Computed values

Compound; Space group; Case; Functional; Remark; Result
monoclinic GeSb2SeTe3; Pm, no. 6; I substitutional on Se (3-fold site), 1/4 substitution; rev-vdW-DF2; doubtful; substitution energy E_sub -0.05 eV
Fr2Mg2S3; C2/m; -; r²SCAN+rVV10; -; "hull distance 23 meV atom⁻¹; mass density 4.66 g/cm³; heat of formation with spin-orbit effects included -1.544 eV atom⁻¹"